Computed values

With DFT-PBEsol, we obtain for ordered Zn0.75Cd0.25O (Pmmm, no. 47) a lowest q = 0 optical phonon frequency ν_opt (minus sign if imaginary) of -134.9 cm-1.
Calculations on C on S's site next to Re on Mo's site in 2H-MoS2 (P63/mmc) with DFT-HSE06 yield a net spin magnetic moment ms at defect charge +1 of 0 Bohr magnetons, a net spin magnetic moment ms at defect charge 0 of 1 Bohr magnetons and a net spin magnetic moment ms at defect charge -1 of 0 Bohr magnetons.
With r2SCAN+U, we obtain for Ce2PuO4Se (P4/mmm) a V/N of 17.3 Å3/atom.
Calculations on MgB4 (Pnma) (temperature: 300) with DFT-PBEsol yield a κL in the highest-conductivity direction (BTE, PBEsol, 300 K) of 17.09 W m⁻¹ K⁻¹, an orientation-averaged κph at 300 K with all elements monoisotopic, from PBEsol Boltzmann transport of 15.36 W m⁻¹ K⁻¹, a relative contribution of four-phonon processes to the scattering of heat-carrying modes at 300 K, from the Boltzmann transport equation with the PBEsol functional of 10.0 %, a mean free path at which the normalised cumulative κph reaches 0.5 at 300 K in PBEsol BTE calculations of 33.1 nm, a κ_lat (a axis, 300 K, PBEsol BTE) of 12.38 W m⁻¹ K⁻¹ and a b-axis lattice thermal conductivity κ_lat at 300 K (PBEsol, phonon BTE) of 17.09 W m⁻¹ K⁻¹.
Calculations on a Lu3Zn electrode on HfO2 with DFT-r2SCAN (remark: a learned potential made the glass) yield a work function Φ of the detached electrode of 3.141 eV and an unrelaxed W_sep of 4.135 J/m².
With rVV10, we obtain for ordered Sn0.5Ge0.5S0.5Se1.5 (P21/m, no. 11) (remark: doubtful: it relaxed to a cell whose proportions differ from the given one's by over 8%; without LO-TO splitting) a highest phonon wavenumber at q = 0 (without LO–TO splitting) of 281 cm-1.
With r2SCAN+U, we obtain for Ac4Al3VO12 (Im-3m, no. 229) a V/N of 11.8 Å3/atom.
With r2SCAN+rVV10, we obtain for C10H12Br8MnN6 (P-1, no. 2) an E above hull of 159 meV per atom, an E_coh per atom of 4.27 eV per atom and a ρ_calc of 2.73 g/cm3.
With r2SCAN with HSE06's shift, we obtain for amorphous Ge0.14Sb0.14Se0.72 (remark: a learned potential made the glass; this method failed a lab check: Tauc gap, between like materials) a theoretical Tauc band gap of 1.627 eV.
With DFT-r2SCAN, we obtain for a (10-13)-oriented surface of HfMoN2 (P63/mmc, no. 194) a workfunction of 3.54 eV.
Calculations on TiTaGaC (P-3m1, no. 164) ((0001) plane strained biaxially by -1.5%) with DFT-r2SCAN yield a lowest q = 0 optical phonon frequency ν_opt (minus sign if imaginary) of 78.70 cm-1.
Calculations on C22H24N2O6S (P1) with r2SCAN+rVV10 yield an electron DOS effective mass of 14 m₀, a NC (300 K) of 1.4e+21 per cm³, an energy distance from the lowest conduction band to the next of 1.41 eV, an effective hole mass of 25 m₀, a valence-band density-of-states effective mass of 16 m₀ and an effective valence band density of states (300 K) of 1.6e+21 per cm³.
Calculations on Pd5AgBi2 (I4/mmm, no. 139) with DFT-r2SCAN yield an E_form of -0.15 eV per atom.
Calculations on Ti substituting for V in a sheet of V2CdBr6 (1 in 10) with DFT-HSE06 yield a theoretical largest eigenvalue gap in the neighborhood of the Fermi level of 2.589 eV, a theoretical energy gap between occupied and unoccupied states of 2.589 eV, a total spin magnetic moment of the cell of 29 Bohr magnetons and a maximum atom-resolved spin moment of 2.736 Bohr magnetons.
With DFT-r2SCAN, we obtain for RuAsPo (P21/c, no. 14) a Po 6p electron count per atom (filled states) of 3.9 and a band center ε_6p − E_VBM of occupied Po states of -3.16 eV.
With DFT-r2SCAN, we obtain for MgMoN2 (P63/mmc) an electron DOS effective mass of 3.6 m₀, a NC (300 K) of 1.7e+20 per cm³, an energy distance from the lowest conduction band to the next of 0.00 eV, an effective hole mass of 0.44 m₀, a valence-band density-of-states effective mass of 0.49 m₀ and an effective valence band density of states (300 K) of 8.7e+18 per cm³.
Calculations on Mn3B2 (P4/mbm, no. 127) with DFT-r2SCAN yield a C_abs/V of a small sphere in water (400–700 nm) of 15 μm²/μm³ and a C_abs/V of a small sphere in water (700–1350 nm) of 3.7 μm²/μm³.
Calculations on Hf3Si3N8 (R-3m) with DFT-HSE06 yield a theoretical E_gap of 2.46 eV.
With DFT-r2SCAN, we obtain for the Pd2Ga/ZnSe(001) contact an interfacial energy of 1.05 J/m².
Calculations on K2CuTe2 (C2/m) with r2SCAN+rVV10 yield an interband contribution to ε2 at 0.5 eV of 8.8, an interband contribution to ε2 at 0.75 eV of 14, an interband contribution to ε2 at 1 eV of 6.4, an interband contribution to ε2 at 1.25 eV of 10, an interband contribution to ε2 at 1.5 eV of 1.5 and an interband contribution to ε2 at 2 eV of 0.17.
Calculations on MgCoGeO4 (Imma, no. 74) with r2SCAN+U shifted to the HSE06 gap yield a static refractive index n(0) of 1.86, an ε∞ of 3.47, an index of refraction n for 589 nm light of 1.89, a long-wavelength Δn of 0.031, a birefringence at a wavelength of 589 nm of 0.034 and an Abbe number Vd of 40.
Calculations on a two-dimensional crystal of ordered Zr0.25Ti0.75Te2 with DFT-HSE06 yield a theoretical energy gap between occupied and unoccupied states of 0.049 eV.
With r2SCAN+rVV10, we obtain for the (001) surface of In4Sb3Se (I-42m) (ending in half a plane of In over SbSe) a workfunction of 4.44 eV.
Calculations on Cl substituting for O (3-fold site) in Mn5O8 (R-3m) (1 in 16) with MS-PBEl (remark: doubtful: it includes the strain energy of another functional's geometry) yield a substitution energy of 2.26 eV.